- NaAlBrCl<sub>3</sub> (Cm): r2SCAN, of the electrons alone, at long wavelengths linear birefringence 0.034, optical refractive index 1.608
- potassium tetrafluorogallate (KGaF<sub>4</sub>) (I4/mcm): SevenNet-0 (machine-learned potential) lowest optical phonon frequency at Γ (imaginary shown as negative) -96.71 cm^-1
- MgRu<sub>2</sub>Sn (Fm-3m): DFT (r2SCAN) (remark: the magnetic order is undecided) maximum local moment m<sub>max</sub> 0.27 μ_B, magnetization 0.10 T, unsigned degree of spin polarisation at E<sub>F</sub> 36 %, energetic preference for ferromagnetism over the lowest-lying alternative ordering 3 meV per magnetic atom
- aktashite (Cu<sub>6</sub>Hg<sub>3</sub>As<sub>4</sub>S<sub>12</sub>): r2SCAN0 calculated band gap 2.2 eV
- Cd<sub>3</sub>HgCl<sub>5</sub>Br<sub>3</sub> (Cm): GLLB-SC electron effective mass m* 0.57 m0
- MnZnCr<sub>3</sub>O<sub>8</sub> (P6<sub>3</sub>mc): DFT (r2SCAN) maximum site-projected spin moment 4.170 μ_B
- Ra<sub>2</sub>SrCa (F-43m): isotropic Eliashberg theory in PBEsol isotropic Eliashberg T<sub>c</sub> 0.0 K
- CsCuCrF<sub>6</sub> (P4<sub>1</sub>): DFT (r2SCAN) calculated smallest direct gap 1.03 eV
- PdTe2 (P-3m1), +1.2% biaxial strain in the (0001) plane: PET-MAD-S 1.6 (machine-learned potential) lowest optical phonon frequency at Γ (imaginary shown as negative) 74.34 cm^-1
- Hf<sub>4</sub>TaNb<sub>3</sub>O<sub>18</sub> (P1): hybrid DFT (HSE06) calculated band gap 3.8 eV
- Sc<sub>3</sub>GeB (Pm-3m): DFT (r2SCAN) calculated band gap 0.0 eV
- InAlTe<sub>2</sub> (Pmn2<sub>1</sub>): r2SCAN+rVV10 formation enthalpy -0.4 eV/atom
- ScYN<sub>2</sub> (R3m): MS2 calculated band gap 2.4 eV
- NaCdSb (F-43m): DFT (r2SCAN) mass density 5.11 g/cm3, decomposition energy (negative if stable) 39 meV/atom, energy of cohesion 1.98 eV/atom
- GeOF2 (Cmcm): r2SCAN+rVV10 average volume per atom 11 Å3/atom
- AgCr2Te3I (Ima2): r2SCAN fit to orders spin-wave bandwidth from exchange constants fitted to magnetic orderings 118 meV, θ<sub>CW</sub> (fit to energies of magnetic configurations) 451 K, D<sub>sw</sub> (energy-mapping method) 129 meV Å²
- calcite-type iron(III) borate (R-3c): DFT (LDA) calculated smallest valence-to-conduction band gap at the same k-point 0.476 eV
- sodium chromium oxide (NaCrO<sub>2</sub>) (I-4): hybrid DFT (HSE06) calculated smallest direct gap 2.58 eV
- Heusler Ni<sub>2</sub>ZrIn (Fm-3m): DFT (r2SCAN) formation enthalpy -0.4 eV/atom
- BaIr<sub>2</sub>B<sub>2</sub>H(001) slab (P4/mmm): DFT (r2SCAN) surface formation energy 0.4 J/m²
- BiFeO3 (R3m): r2SCAN+U net spin moment 0.0 μ_B/atom; vs measured: BiFeO3 (perovskite): saturation moment per atom = 0.01 μB (in a saturating field, 5 K, weak ferromagnetism of canted antiferromagnet, epitaxial film, SQUID magnetometry)
- Li<sub>5</sub>SbS (I4<sub>1</sub>md): hybrid DFT (HSE06) calculated band gap 2.3 eV
- K<sub>5</sub>Na<sub>7</sub>O<sub>6</sub> (P1): DFT (r2SCAN) net spin moment 0.0 μ_B/atom
- Sb<sub>4</sub>S<sub>3</sub>Te<sub>3</sub> (C2/m): HSEsol (remark: doubtful: the step to a band edge, which was taken from another method's bands, may not hold here) calculated band gap 0.0 eV